Computed values

crystal, space group, theory, remark, result
Fe₅₂B₂₅Co₁₅C₈ metallic glass, -, r²SCAN, a learned potential made the glass, mass density (ρ) 7.264 g/cc; CN_avg 11.505; average bond length d_avg 2.372 angstrom; energy of formation 0.063 eV per atom
IrTe₂Cl, R3m, r2SCAN+SOC, -, spin-orbit-induced spin splitting in the valence band 0.00 meV; spin splitting of the conduction band 210 meV